Calculated properties

When LaCoGeP [P4/nmm] is calculated with PET-OMat-S (machine-learned potential), the unit cell volume (Z = 2) is 158.1 Å³ and the volume per atom is 19.77 Å³.

We ran SevenNet-l3i5+D3(BJ) (machine-learned potential) on Sn2S3Se [Cm] and found that its unit cell volume is 282.9 Å³, its number of atoms in the cell is 12 and its volume per atom is 23.57 Å³.

We ran r²SCAN on Cs2AgGaCl6 [Fm-3m] and found that its unit cell volume is 1082 Å³ and its number of formula units Z is 4.

We ran PBE on TiMoReAl [F-43m] and found that its unit cell volume is 242.2 Å³, its number of formula units Z is 4 and its volume per atom is 15.14 Å³.

When Ga2 Ge3 Te6 [R-3m] is calculated with rev-vdW-DF2, the unit cell volume (hexagonal axes, Z = 3) is 887.6 Å³.

We ran PBE on Bi1 Pt2 Y5 [I4/mcm] and found that its unit cell volume is 845.8 Å³ and its number of atoms in the cell is 32.

When δ-Lu6UO12 is calculated with HSE06, the unit cell volume (hexagonal axes) is 764.9 Å³ and the number of formula units Z is 3.

When Ca3 Cl2 Cu2 O4 [I4/mmm] is calculated with r²SCAN, the unit cell volume is 317.2 Å³ and the number of atoms in the cell is 22.

We ran r²SCAN on Bi1 H1 Mg1 Tl1 [P4/nmm] and found that its unit cell volume is 173.4 Å³ and its number of atoms in the cell is 8.

We ran r2SCAN+rVV10 on I1 Sb1 Sr2 [R-3m] and found that its unit cell volume (hexagonal axes, 12 atoms) is 471.5 Å³.

When Co1 Cu3 Mg5 O9 [P-1] is calculated with HSE06, the unit cell volume is 344.9 Å³ and the number of formula units Z is 2.

When rock-salt ZrN [Fm-3m] is calculated with PBE, the unit cell volume (8 atoms) is 97.06 Å³.

When B2 Ca1 Li4 O6 [Pnnm] is calculated with PBE, the unit cell volume (Z = 2) is 265.5 Å³.

We ran r²SCAN on S4 Se1 Zn5 [Cm] and found that its unit cell volume is 403.3 Å³, its number of formula units Z is 2 and its volume per atom is 20.16 Å³.

We ran WC on Cl6 Cs2 Na1 Y1 [Fm-3m] and found that its unit cell volume (Z = 4) is 1215 Å³.

When Sb2Se2Te [R3m] is calculated with PBE+D3(BJ), the unit cell volume (hexagonal axes) is 417.7 Å³ and the number of atoms in the cell is 15.